Computed values

HSE06 gives CdHg₂ZnTe₄ (space group No. 38) a unit cell volume of 539.1 Å³ and a number of atoms in the cell of 16.
r²SCAN gives Li2SOH2 (space group Pmn21) a unit cell volume (12 atoms) of 131.1 Å³.
r²SCAN+rVV10 predicts that Lu₂HfH₂O₄ (space group No. 137) has a unit cell volume of 204.3 Å³, a number of atoms in the cell of 18 and a volume per atom of 11.35 Å³.
PBE predicts that In₂Sc₄BN₇ (space group No. 44) has a unit cell volume of 324.8 Å³ and a number of formula units Z of 2.
HSE06 gives CaRhF6 (space group R-3) (remark: doubtful: it relaxed to a cell whose proportions differ from the given one's by over 8%) a unit cell volume (hexagonal axes, 24 atoms) of 392.0 Å³.
r²SCAN+rVV10 predicts that Cu₂WO₄ (space group No. 15) has a unit cell volume of 343.6 Å³, a number of atoms in the cell of 28 and a volume per atom of 12.27 Å³.
r²SCAN predicts that CsZn₂(BO₃)F₂ (space group No. 155) has a unit cell volume (hexagonal axes) of 473.3 Å³ and a number of atoms in the cell of 27.
r²SCAN predicts that FeNiAs₄ (space group No. 10) has a unit cell volume of 94.38 Å³ and a number of formula units Z of 1.
PBE predicts that CoNiGeSi (space group P4mm) has a unit cell volume of 49.18 Å³ and a number of formula units Z of 1.
PET-OMAD-S (machine-learned potential) gives NbV₃Fe₄Sb₄ (space group No. 215) a unit cell volume of 192.4 Å³ and a number of formula units Z of 1.
r²SCAN gives CuAs₂O₄ (space group No. 135) a unit cell volume (28 atoms) of 417.8 Å³ and a volume per atom of 14.92 Å³.
HSE06 predicts that CoV (space group No. 221) has a unit cell volume (2 atoms) of 24.57 Å³ and a volume per atom of 12.29 Å³.